First-principles data

compound  space group  case  method  remark  E_surf [J/m2]
monoclinic CsFeAlH₆  C2/m  (130) facet, non-spin-polarized  r2SCAN+rVV10  -  0.26
monoclinic Ba₃La₄O₉  Cc  (10-1) facet  r2SCAN  -  0.84
rhombohedral Y₂SeS  R3m  (02-21) facet  r2SCAN  -  1.10
tetragonal Li₂O  P4₂/mnm  (001) facet, slab thickness = 13.8 Å  PET-OMAD-S (machine-learned potential)  -  1.24
GeTeSe  P21/m  (101) surface  r2SCAN+rVV10  -  0.32
monoclinic Sr₁₇Cu₁₈AuP₁₈  C2  (021) facet  r2SCAN  perhaps lowered by a distortion  0.94
trigonal GeSiO₄  P3₁21  (01-12) facet, outermost layer O, subsurface O  r2SCAN  -  0.93
CaCu2Al2  P4/nmm  (100) surface, 8.3 Å film  LDA  doubtful: it includes the strain energy of another functional's geometry  1.24
orthorhombic CoPd  Cmcm  (010) facet, outermost layer Pd, subsurface Co  r2SCAN  -  1.64
triclinic La₁₇Sc₆SbO₃₆  P1  (001) facet  r2SCAN  may be polar  1.17
hexagonal SrCo₂Al₉  P6/mmm  (11-20) facet, non-spin-polarized  r2SCAN  -  1.53
rock-salt GeSe  Fm-3m  (100) facet  r2SCAN  -  0.16
trigonal CaAs₂O₆  P-31m  (10-12) facet  r2SCAN+rVV10  -  1.13
cubic Co₂MnGe  Fm-3m  (110) facet  r2SCAN  -  2.06
orthorhombic CaAg₁₀Zn₂  Fmmm  (010) facet  r2SCAN  -  0.97
SrAu3Ga4  P4/mmm  (101) surface  r2SCAN  -  0.86
Ti3Fe2Co4GaGe2  P3m1  (01-14) surface  r2SCAN  -  2.10
orthorhombic Mo₄Fe₄GeSi₃  Pmn2₁  (110) facet, non-spin-polarized  PBEsol  -  2.69
cubic Sc₄NiZn  F-43m  (110) facet, non-spin-polarized  r2SCAN  -  1.49
orthorhombic MnPd₃Ge₂  Pmc2₁  (120) facet  r2SCAN  -  1.14
tetragonal Ti₂AgBe₂  P4/mbm  (111) facet  r2SCAN  -  2.33
monoclinic HfTiO₄  P2₁  (111) facet  r2SCAN  -  1.28
ZnAl3  Pm-3m  (221) surface  r2SCAN  -  0.91
WMo2Ge6  Immm  (010) surface, 8.2 Å film  r2SCAN+SOC  doubtful: it includes the strain energy of another functional's geometry  1.54